Computed values

Formula	Symmetry	System	Method	Surface energy [J/m2]
Ca$_{5}$Rh$_{14}$B$_{10}$	Fmmm	(113)-oriented surface	r2SCAN meta-GGA	2.0
Cu$_{2}$CdSiTe$_{2}$S$_{2}$	Fmm2	(010)-oriented surface	r2SCAN meta-GGA	0.5